First-principles data

Compound, Symmetry, Functional, Result
Ta5WRu4, P4/mmm, DFT-PBEsol, volume of the conventional unit cell (Z = 1) 157.0 Å³; volume per atom 15.70 Å³
Sr2GeO4, Fddd, r2SCAN+D3(BJ)-ATM, volume of the conventional unit cell (Z = 8) 890.1 Å³; volume per atom 15.89 Å³
CrTeS₄, P2/m, r2SCAN+rVV10, volume of the conventional unit cell (Z = 1) 126.4 Å³
PdBeF₆, P1̄, r2SCAN+rVV10, volume of the conventional unit cell (16 atoms) 178.9 Å³
In₂SbAs, P4̄m2, DFT-PBEsol, volume of the conventional unit cell (4 atoms) 125.5 Å³; volume per atom 31.37 Å³
Nb, Im-3m, DFT-PBEsol, volume of the conventional unit cell 34.86 Å³; number of atoms in the cell 2; volume per atom 17.43 Å³
VCu₃S₃, Cm, r2SCAN+rVV10, volume of the conventional unit cell (Z = 22) 2730 Å³
1T-HfSe₂, -, r2SCAN+D3(BJ), volume of the conventional unit cell (3 atoms) 75.26 Å³; volume per atom 25.09 Å³
Y₂Se₃, P3̄m1, DFT-PBEsol, volume of the conventional unit cell (Z = 1) 128.6 Å³
MoW₃O₁₂, I4mm, DFT-HSE06, volume of the conventional unit cell 445.6 Å³; number of formula units Z 2
BiSnTl, R3m, PET-OMat-S (machine-learned potential), "volume of the conventional unit cell (hexagonal axes, 9 atoms) 327.9 Å³; volume per atom 36.44 Å³"
monoclinic NiNaO₂, -, DFT-PBE, volume of the conventional unit cell (8 atoms) 81.92 Å³